Calculated properties

- Ni on AlN(0001): r2SCAN with HSE06 band edges (remark: this method failed its lab check) n-type barrier height 3.09 eV, p-type barrier height 2.51 eV
- LaMg5 [P6/mmm]: r²SCAN wavelength of the reflectance dip 460 nm, R_min at the reflectivity dip 58 %
- CuAu4Zn2Sn [R-3m]: r²SCAN Fermi-level DOS projected onto Cu 3d orbitals (per eV per Cu atom) 0.10, Fermi-level DOS projected onto Au 5d orbitals (per eV per Au atom) 0.072, Fermi-level DOS projected onto Zn 3d orbitals (per eV per Zn atom) 0.007, Fermi-level DOS projected onto Sn 5s orbitals (per eV per Sn atom) 0.079, Fermi-level DOS projected onto Sn 5p orbitals (per eV per Sn atom) 0.48
- Ca5B3O9F [Cm]: LDA (remark: doubtful) hole effective mass (harmonic mean over directions) 2.971 m₀
- 1T-SnS2, point defect Nb_Sn: r2SCAN+rVV10 with HSE06 band edges E(1+/0) - E_VBM 1.37 eV, donor ionization energy (1+/0) 0.94 eV, acceptor ionization energy (0/1-) 2.04 eV, E_CBM - E(0/1-) 0.28 eV
- Y3Ag2Zn [P4/mmm]: r²SCAN CIELAB lightness L* 75, a* 0.00, CIELAB b* 13, CIELAB chroma 13
- BiAsS3 [Pnma]: HSE06+SOC undoped Seebeck coefficient at 900 K -393 μV/K
- MnRh2Ga [Fm-3m], FM configuration: PBEsol V/N 13.3 A^3/atom
- Tb2Sn2O7 [Fd-3m]: the study of doping limits (r2SCAN, against HSE06's band edges) CBM energy minus n-type Fermi-level pinning energy 0.31 eV, E_pin(p-type) − E_VBM 1.04 eV, minimum of the electron and hole doping limits 0.31 eV
- Mg30MnAlO32 [P4/mmm]: r2SCAN+U modulus of the aluminum nuclear quadrupole coupling e²Qq/h 11.8 MHz, Al NQR frequency ν_NQR (highest line) 3.55 MHz
- Ba2TiO4 [I4/mmm], n-type carriers: r2SCAN+SOC thermopower at 600 K for a doping level of 1e+18 cm⁻³ -606 μV/K, thermopower at 600 K for a doping level of 1e+19 cm⁻³ -408 μV/K, thermopower at 600 K for a doping level of 1e+20 cm⁻³ -210 μV/K, thermopower at 600 K for a doping level of 1e+21 cm⁻³ -44 μV/K
- TiAgZn2 [Fm-3m]: r²SCAN interband part of Im ε(ω) at a photon energy of 0.5 eV 70, interband part of Im ε(ω) at a photon energy of 0.75 eV 28, interband part of Im ε(ω) at a photon energy of 1 eV 29, interband part of Im ε(ω) at a photon energy of 1.25 eV 24, interband part of Im ε(ω) at a photon energy of 1.5 eV 21, interband part of Im ε(ω) at a photon energy of 2 eV 16